Cl6KNa2Y (space group R-3) by PBEsol → unit cell volume (hexagonal axes, 30 atoms) 867.2 Å³
Au4InLa5 (space group P4/mmm) by r²SCAN → unit cell volume 276.2 Å³, number of atoms in the cell 10
Hf4RhHg (space group P4/mmm) by r²SCAN → unit cell volume (6 atoms) 120.4 Å³
Ag2Al5Co (space group P-3m1) by EAM (force field) (remark: doubtful: it relaxed to a cell whose proportions differ from the given one's by over 8%) → unit cell volume 128.7 Å³, number of formula units Z 1
Al2Ba3O9Sc (space group P-3m1) by r²SCAN → unit cell volume (Z = 1) 191.4 Å³
Te5Zr (space group Cmcm) by PBE → unit cell volume (Z = 4) 894.7 Å³
O7Si2Ti2 (space group C2/m) by r2SCAN+U → unit cell volume (22 atoms) 243.3 Å³
AlBi2I2Pd3 (space group I-4m2) by PBE+D3(BJ) → unit cell volume (16 atoms) 392.3 Å³